Compound, Symmetry, Theory, Result
AuCo5S8, F-43m, r2SCAN meta-GGA, imaginary dielectric function ε2 (interband only) at 0.5 eV 23; imaginary dielectric function ε2 (interband only) at 0.75 eV 12; imaginary dielectric function ε2 (interband only) at 1 eV 26; imaginary dielectric function ε2 (interband only) at 1.25 eV 13; imaginary dielectric function ε2 (interband only) at 1.5 eV 12; imaginary dielectric function ε2 (interband only) at 2 eV 15
PdLaSb, P63/mmc, r2SCAN+rVV10, imaginary dielectric function ε2 (interband only) at 3 eV 13; imaginary dielectric function ε2 (interband only) at 5 eV 8.3
Ca5Ag4Ge, P4/mmm, r2SCAN meta-GGA, imaginary dielectric function ε2 (interband only) at 0.5 eV 63; imaginary dielectric function ε2 (interband only) at 0.75 eV 20; imaginary dielectric function ε2 (interband only) at 1 eV 19; imaginary dielectric function ε2 (interband only) at 1.25 eV 15; imaginary dielectric function ε2 (interband only) at 1.5 eV 8.6; imaginary dielectric function ε2 (interband only) at 2 eV 6.4
InZr, I41/amd, r2SCAN meta-GGA, imaginary dielectric function ε2 (interband only) at 0.5 eV 40; imaginary dielectric function ε2 (interband only) at 0.75 eV 31; imaginary dielectric function ε2 (interband only) at 1 eV 31; imaginary dielectric function ε2 (interband only) at 1.25 eV 28; imaginary dielectric function ε2 (interband only) at 1.5 eV 26; imaginary dielectric function ε2 (interband only) at 2 eV 19
TiMgSc2, P4/mmm, r2SCAN meta-GGA, imaginary dielectric function ε2 (interband only) at 0.5 eV 69; imaginary dielectric function ε2 (interband only) at 0.75 eV 50; imaginary dielectric function ε2 (interband only) at 1 eV 37; imaginary dielectric function ε2 (interband only) at 1.25 eV 32; imaginary dielectric function ε2 (interband only) at 1.5 eV 24; imaginary dielectric function ε2 (interband only) at 2 eV 19
SnAu2Ca2, P4/mbm, r2SCAN meta-GGA, imaginary dielectric function ε2 (interband only) at 0.5 eV 83; imaginary dielectric function ε2 (interband only) at 0.75 eV 53; imaginary dielectric function ε2 (interband only) at 1 eV 25; imaginary dielectric function ε2 (interband only) at 1.25 eV 16; imaginary dielectric function ε2 (interband only) at 1.5 eV 18; imaginary dielectric function ε2 (interband only) at 2 eV 16
PdTi3C, Imma, r2SCAN meta-GGA, imaginary dielectric function ε2 (interband only) at 3 eV 17; imaginary dielectric function ε2 (interband only) at 5 eV 10
SnAg3Mg4, R-3m, r2SCAN meta-GGA, imaginary dielectric function ε2 (interband only) at 0.5 eV 54; imaginary dielectric function ε2 (interband only) at 0.75 eV 41; imaginary dielectric function ε2 (interband only) at 1 eV 32; imaginary dielectric function ε2 (interband only) at 1.25 eV 38; imaginary dielectric function ε2 (interband only) at 1.5 eV 42; imaginary dielectric function ε2 (interband only) at 2 eV 24
La4GeTeSe2, P2/m, r2SCAN+rVV10, imaginary dielectric function ε2 (interband only) at 3 eV 5.3; imaginary dielectric function ε2 (interband only) at 5 eV 8.8
Nb2C, P-3m1, r2SCAN meta-GGA, imaginary dielectric function ε2 (interband only) at 0.5 eV 60; imaginary dielectric function ε2 (interband only) at 0.75 eV 47; imaginary dielectric function ε2 (interband only) at 1 eV 36; imaginary dielectric function ε2 (interband only) at 1.25 eV 28; imaginary dielectric function ε2 (interband only) at 1.5 eV 24; imaginary dielectric function ε2 (interband only) at 2 eV 24
Ir3Y3Si, C2/m, r2SCAN meta-GGA, imaginary dielectric function ε2 (interband only) at 3 eV 15; imaginary dielectric function ε2 (interband only) at 5 eV 7.3
SnIn4Zn3Sr2, P-4m2, r2SCAN meta-GGA, imaginary dielectric function ε2 (interband only) at 3 eV 16; imaginary dielectric function ε2 (interband only) at 5 eV 4.2
ZnMg2SrSi, I4mm, r2SCAN meta-GGA, imaginary dielectric function ε2 (interband only) at 0.5 eV 11; imaginary dielectric function ε2 (interband only) at 0.75 eV 8.3; imaginary dielectric function ε2 (interband only) at 1 eV 11; imaginary dielectric function ε2 (interband only) at 1.25 eV 9.0; imaginary dielectric function ε2 (interband only) at 1.5 eV 16; imaginary dielectric function ε2 (interband only) at 2 eV 26
AuPt2IrBa8, Cmmm, r2SCAN meta-GGA, imaginary dielectric function ε2 (interband only) at 3 eV 6.0; imaginary dielectric function ε2 (interband only) at 5 eV 3.6
B2 RhY, Pm-3m, r2SCAN meta-GGA, imaginary dielectric function ε2 (interband only) at 3 eV 9.0; imaginary dielectric function ε2 (interband only) at 5 eV 9.4
CuTa4Ge, P4/mcc, r2SCAN meta-GGA, imaginary dielectric function ε2 (interband only) at 0.5 eV 56; imaginary dielectric function ε2 (interband only) at 0.75 eV 37; imaginary dielectric function ε2 (interband only) at 1 eV 29; imaginary dielectric function ε2 (interband only) at 1.25 eV 25; imaginary dielectric function ε2 (interband only) at 1.5 eV 24; imaginary dielectric function ε2 (interband only) at 2 eV 24
RuNiMg4La2, Amm2, r2SCAN meta-GGA, imaginary dielectric function ε2 (interband only) at 0.5 eV 66; imaginary dielectric function ε2 (interband only) at 0.75 eV 47; imaginary dielectric function ε2 (interband only) at 1 eV 34; imaginary dielectric function ε2 (interband only) at 1.25 eV 34; imaginary dielectric function ε2 (interband only) at 1.5 eV 27; imaginary dielectric function ε2 (interband only) at 2 eV 20
CuIrLaCa, Amm2, r2SCAN meta-GGA, imaginary dielectric function ε2 (interband only) at 0.5 eV 30; imaginary dielectric function ε2 (interband only) at 0.75 eV 25; imaginary dielectric function ε2 (interband only) at 1 eV 25; imaginary dielectric function ε2 (interband only) at 1.25 eV 29; imaginary dielectric function ε2 (interband only) at 1.5 eV 26; imaginary dielectric function ε2 (interband only) at 2 eV 18
Sn2AgSeS3, R-3m, r2SCAN+rVV10, imaginary dielectric function ε2 (interband only) at 3 eV 5.3; imaginary dielectric function ε2 (interband only) at 5 eV 9.5
Ga5Sc4Y, P4/mmm, r2SCAN meta-GGA, imaginary dielectric function ε2 (interband only) at 3 eV 15; imaginary dielectric function ε2 (interband only) at 5 eV 7.7
Ru3Y3Ge2Si, P-62m, r2SCAN meta-GGA, imaginary dielectric function ε2 (interband only) at 3 eV 13; imaginary dielectric function ε2 (interband only) at 5 eV 8.9
Sr8In2Al, Immm, r2SCAN meta-GGA, imaginary dielectric function ε2 (interband only) at 0.5 eV 32; imaginary dielectric function ε2 (interband only) at 0.75 eV 29; imaginary dielectric function ε2 (interband only) at 1 eV 26; imaginary dielectric function ε2 (interband only) at 1.25 eV 26; imaginary dielectric function ε2 (interband only) at 1.5 eV 23; imaginary dielectric function ε2 (interband only) at 2 eV 12
Mg2NiCuGe2, Ibam, r2SCAN meta-GGA, imaginary dielectric function ε2 (interband only) at 0.5 eV 66; imaginary dielectric function ε2 (interband only) at 0.75 eV 33; imaginary dielectric function ε2 (interband only) at 1 eV 21; imaginary dielectric function ε2 (interband only) at 1.25 eV 14; imaginary dielectric function ε2 (interband only) at 1.5 eV 11; imaginary dielectric function ε2 (interband only) at 2 eV 8.6
Ga2Cu5La, Immm, r2SCAN meta-GGA, imaginary dielectric function ε2 (interband only) at 0.5 eV 104; imaginary dielectric function ε2 (interband only) at 0.75 eV 64; imaginary dielectric function ε2 (interband only) at 1 eV 46; imaginary dielectric function ε2 (interband only) at 1.25 eV 36; imaginary dielectric function ε2 (interband only) at 1.5 eV 24; imaginary dielectric function ε2 (interband only) at 2 eV 9.7